{"compound": "La2Co7", "space_group": "R-3m", "expt.": "La2Co7 (P63/mmc): saturation moment per atom 0.733 μB", "method": "r2SCAN", "magnetic polarization J [T]": 0.81, "P(EF) [%]": -69}
{"compound": "MgSnSe₃", "space_group": "Fddd, #70", "method": "HSE06", "theoretical electronic band gap [eV]": 0.48}
{"compound": "Na₄GaRh₃S₈", "space_group": "R3̄m, #166", "method": "r2SCAN", "in-plane electron effective mass m*ab [m_0]": 0.41, "effective electron mass in the c direction [m_0]": 0.90}
{"compound": "CuAl₂Cr₃Se₈", "space_group": "R3m, #160", "method": "r2SCAN", "1D u_rms(Cu) at 298 K [Å]": 0.105, "1D u_rms(Al) at 298 K [Å]": 0.089, "1D u_rms(Cr) at 298 K [Å]": 0.079, "1D u_rms(Se) at 298 K [Å]": 0.082}
{"compound": "MgHf₂O₅", "space_group": "Cmcm, #63", "system": "vacancy on the Hf sublattice", "method": "HSE06", "trap level Et − Ev (-3/-4) [eV]": 3.49, "trap depth Ec − Et (-3/-4) [eV]": 2.96}
{"compound": "cubic CdS(110) deposited on orthorhombic BaMgF₄(010), fit 2", "method": "r2SCAN+rVV10 with HSE06 band edges", "ΔEv (CdS relative to BaMgF₄) [eV]": 4.02, "ΔEc (CdS relative to BaMgF₄) [eV]": -3.33}
{"compound": "Fe₄Ni₂GaSn", "space_group": "P4̄m2, #115", "method": "PBEsol", "formation energy from the elements [eV per atom]": -0.10}
{"compound": "InGaN2", "space_group": "I-42d", "system": "interstitial H, in the growth that favours it most", "method": "r2SCAN with HSE06 band edges", "defect formation energy with EF halfway between the VBM and CBM [eV]": 0.62}
{"compound": "ZrReSi", "space_group": "P6̄2m, #189", "system": "spin-orbit: if heavy", "method": "the Boltzmann equation for a metal (on r2SCAN's electron-phonon coupling, with PBEsol's spin-orbit correction)", "phonon-limited electrical resistivity at 300 K (r2SCAN, including any spin-orbit correction) [μΩ·cm]": 60.20, "ρph(300 K) along the best-conducting direction (r2SCAN, SOC-corrected where applicable) [μΩ·cm]": 30.29, "ρ_max/ρ_min over directions (r2SCAN, SOC-corrected where applicable)": 3.93, "r2SCAN electron mean free path at 300 K, including any spin-orbit correction [nm]": 6.3, "Drude momentum relaxation time of electrons at 300 K in r2SCAN, with any spin-orbit coupling correction included [fs]": 17.3, "electrical resistivity of a square nanowire 8 nm wide at 300 K (r2SCAN, with any SOC correction) [μΩ·cm]": 40.6}
{"compound": "SrAl₂O₄", "space_group": "P2₁, #4", "system": "free holes", "method": "HSE06 + SOC", "remark": "The holes are so heavy that they may hop rather than move in bands, which the calculation assumes", "maximum power factor per unit relaxation time (PF/τ) at 300 K [×10¹⁰ W/(m K² s)]": 4.9, "maximum power factor per unit relaxation time (PF/τ) at 600 K [×10¹⁰ W/(m K² s)]": 6.2, "maximum power factor per unit relaxation time (PF/τ) at 900 K [×10¹⁰ W/(m K² s)]": 7.1}
{"compound": "MgBe3O4", "space_group": "P63mc", "method": "r2SCAN", "D_calc [g/cm3]": 2.989, "average nearest-neighbour interatomic distance [Å]": 1.689, "unit-cell parameter a [Å]": 5.732, "unit-cell parameter c [Å]": 4.504, "mean interatomic distance between beryllium and its 4 nearest neighbouring atoms [Å]": 1.679, "mean interatomic distance between magnesium and its 4 nearest neighbouring atoms [Å]": 1.916}
{"compound": "Y₂CuZn₃", "space_group": "Pmm2, #25", "method": "r2SCAN", "theoretical electronic band gap [eV]": 0.00}